Simulation summary

| Crystal | Functional | Remark | Refractive index at 1550 nm |
|---|---|---|---|
| amorphous arsenic-selenium-sulfur (7 at.% As, 24 at.% Se and 69 at.% S) | r²SCAN with HSE06's shift | a learned potential made the glass | 2.217 |
| amorphous germanium-tellurium-selenium (48 at.% Ge, 15 at.% Te and 37 at.% Se) | r²SCAN with HSE06's shift | a learned potential made the glass | 4.128 |
| amorphous antimony-tellurium-selenium (33 at.% Sb, 54 at.% Te and 13 at.% Se) | r²SCAN with HSE06's shift | a learned potential made the glass | 4.822 |